Calculated properties

SnGe₂O₆ (space group P4₂/mnm) (temperature: 300) was studied in DFT (r2SCAN), where its LTC in the direction of easiest heat flow at 300 K from the phonon Boltzmann equation at the r2SCAN level equals 27.86 W/(m K), its average lattice thermal conductivity κL at 300 K without isotope scattering (Boltzmann transport equation, r2SCAN) equals 25.52 W/(m K), its proportion of heat-carrying phonon scattering due to four-phonon interactions in an r2SCAN BTE calculation at 300 K equals 2.5 %, its thermal-conductivity-weighted median phonon mean free path at 300 K from r2SCAN BTE calculations equals 63.6 nm, its κL along a at 300 K (BTE, r2SCAN) equals 22.70 W/(m K) and its phonon thermal conductivity along b at 300 K from r²SCAN Boltzmann transport calculations equals 22.70 W/(m K).